Simulation summary

Within SevenNet-0 (machine-learned potential), LaNiAgGa in R3m is found to have a formation energy from the elements of -0.40 eV per atom.

Within r²SCAN+U, Li₂CuCo(PO₄)₂ in P2₁/m is found to have a ⟨q_Bader⟩(Li) of 0.91 e, a ⟨q_Bader⟩(Cu) of 1.31 e, a ⟨q_Bader⟩(Co) of 1.48 e, a ⟨q_Bader⟩(P) of 3.86 e and a ⟨q_Bader⟩(O) of -1.54 e.

KBiMgCl₆ in P-31c was studied in r²SCAN+rVV10, where its atomic volume equals 29.1 Å³/atom.

Within r²SCAN, NiIn₂Te₄ in P-3m1 is found to have an atomic volume of 32.6 Å³/atom.

güggenite (Cu₂MgO₃) (for T = 600 K) was studied in r²SCAN, where its lattice thermal conductivity κL in the a direction equals 10 W/(m K), its b-axis lattice thermal conductivity equals 7.9 W/(m K) and its κL,c equals 6.0 W/(m K).

Within r²SCAN with HSE06 band edges, Nb vacancy in CuNb3O8 in P21/c (site 4e at 0.25 0.75 0.42) (remark: further charges may be stable) is found to have an ε(3−/4−) − Ev of 0.32 eV, an Ec − ε(3−/4−) of 1.46 eV, an ε(4−/5−) − Ev of 1.09 eV and an Ec − ε(4−/5−) of 0.68 eV.

Within SevenNet-l3i5 (machine-learned potential), YIn2AlN4 in P4/mmm is found to have an atomic volume of 12.7 Å³/atom.

Within r²SCAN+rVV10, a film of rhombohedral InSe(0001) on BeS(110), fit 2 is found to have a work of separation (WoS) of 0.230 J/m², a minimum distance across the interface d_min of 3.58 Å and a dipole potential step across the interface of -0.0603 eV.

a film of Ti₂C(110) on Cs₂ZrCl₆(110) was studied in r²SCAN+rVV10, where its minimum distance across the interface d_min equals 2.13 Å.

Within vdW-DF-C09, Ba₃Sc₄O₉ in R3 (at the lattice parameters of Ba₃Y₄O₉) is found to have a theoretical direct band gap of 3.235 eV.

Within r²SCAN, Hf3CTe in Cmcm is found to have a ⟨q_Bader⟩(Hf) of 1.31 e, a ⟨q_Bader⟩(C) of -2.31 e and a ⟨q_Bader⟩(Te) of -1.61 e.

K2As3 in Fmmm was studied in r²SCAN+rVV10, where its bulk modulus equals 18 GPa.

Within r²SCAN with HSE06 band edges, interstitial Ga in InGa3N4 in P3m1 (in equilibrium with the phases into which the crystal would decompose) (remark: further charges may be stable) is found to have an E_form at the VBM (q = +3) of 1.90 eV, an E_form at the VBM (q = +2) of 3.72 eV and an E_form at the VBM (q = +1) of 5.14 eV.

Pd₃S in Cmcm (under uniaxial strain of +3% in the [100] direction) was studied in v2-sregTM, where its average DOS within approximately ±0.2 eV of the Fermi level equals 0.415 states/eV per atom.

Within r²SCAN, a Ge_Si-V_Si pair in 4H-carborundum in P6₃mc (remark: Ge_Si–v_Si can rearrange into a lower defect) is found to have an ε(−/2−) − Ev of 2.01 eV and an ε(2−/3−) − Ev of 2.38 eV.

LiGdCr₂O₈ in I-4m2 was studied in r²SCAN, where its hull distance equals 3 meV atom⁻¹, its cohesion energy equals 5.31 eV per atom and its mass per unit volume equals 4.21 g/cc.

Within r²SCAN, CaMgAu in Pnma is found to have a highest lattice vibrational frequency of 245 1/cm, an average phonon frequency ⟨ω⟩ of 141 1/cm, a TD derived from the average phonon frequency of 270 K, a widest gap in the phonon density of states of 35 1/cm, a ZPE of 26.2 meV atom⁻¹ and a specific isochoric heat capacity cv at T = 298 K of 0.273 J g⁻¹ K⁻¹.

Within r²SCAN, SrNb₂O₆ (strontium metaniobate) in C2/m is found to have a vibrational contribution to the free energy at 50 K of 67 meV atom⁻¹, a vibrational contribution to the free energy at 100 K of 65 meV atom⁻¹, a vibrational contribution to the free energy at 200 K of 55 meV atom⁻¹, a vibrational contribution to the free energy at 298 K of 37 meV atom⁻¹, a vibrational contribution to the free energy at 600 K of -53 meV atom⁻¹ and a vibrational contribution to the free energy at 1000 K of -227 meV atom⁻¹.

Within PBEsol, NaZnP in P6₃/mmc is found to have a lowest q = 0 optical phonon frequency ν_opt (minus sign if imaginary) of 68.66 1/cm, an orientation-averaged phonon thermal conductivity at room temperature of 4.222 W/(m K), a κL perpendicular to c at room temperature of 5.627 W/(m K), a c-axis phonon thermal conductivity κph at room temperature of 1.412 W/(m K) and a direction-averaged lattice contribution to the thermal conductivity at room temperature with every element isotopically pure of 4.325 W/(m K).

Within r²SCAN, Ni₉ZnP₂ in P4/mmm is found to have an average DOS within approximately ±0.4 eV of the Fermi level of 0.768 states/eV per atom, a GH of 85.42 GPa, a Young's modulus (Voigt–Reuss–Hill average) of 226.5 GPa, a c11 of 301.4 GPa, a c12 of 176.8 GPa and a c13 of 174.1 GPa.

Within r²SCAN, the (100) surface of Sr₂CaZn₉ in C2/m (4.5 Å slab) (remark: doubtful) is found to have an average DOS within approximately ±0.2 eV of the Fermi level of 0.697 states/eV per atom.

Sr₈NiAu₂ in C2/m was studied in r²SCAN, where its magnetic moment equals 0.01 μB per atom.

Within r²SCAN+rVV10, La2PdSiO6 in P21/c is found to have an atomic volume of 14.1 Å³/atom.

TaWNb₂Si₄Sb₄ in I4mm was studied in HSE06, where its average DOS within approximately ±0.4 eV of the Fermi level equals 0.210 states/eV per atom.